Simulation summary

When Sc3Cu6Ga5 in #71 is calculated with DFT (r2SCAN), the width of hyperbolic range is 0.00 eV and the mean interband ε2 from 800 to 2500 nm is 42. We ran DFT (r2SCAN) on ZrTa2W in #123 and found that its width of hyperbolic range is 0.00 eV and its mean interband ε2 from 800 to 2500 nm is 35. When Zr4Ta3 in #191 is calculated with DFT (r2SCAN), the width of hyperbolic range is 0.00 eV and the mean interband ε2 from 800 to 2500 nm is 58. When Y2PdTe in R3m is calculated with r²SCAN+rVV10, the width of hyperbolic range is 0.00 eV and the mean interband ε2 from 800 to 2500 nm is 26. When Ba2Pd3Ga2 in #12 is calculated with DFT (r2SCAN), the width of hyperbolic range is 0.00 eV and the mean interband ε2 from 800 to 2500 nm is 32. When Sc2Ag3Zn4 in #164 is calculated with DFT (r2SCAN), the width of hyperbolic range is 0.00 eV and the mean interband ε2 from 800 to 2500 nm is 36. When Nb2V3Si in #194 is calculated with DFT (r2SCAN), the width of hyperbolic range is 0.00 eV and the mean interband ε2 from 800 to 2500 nm is 51. We ran DFT (r2SCAN) on Ta2Nb2Mo3 in #166 and found that its width of hyperbolic range is 0.00 eV and its mean interband ε2 from 800 to 2500 nm is 31.